First-principles data

According to vdW-DF3-opt1, CsMgI3 (P63/mmc) (remark: without LO-TO splitting) has a top zone-centre optical mode of 279 1/cm.
According to PET-OMat-S (machine-learned potential), tetragonal Mn2OSe (I-42d, No. 122) (same cell size and shape as Zn2OSe) (remark: without LO-TO splitting) has a top zone-centre optical mode of 520 1/cm.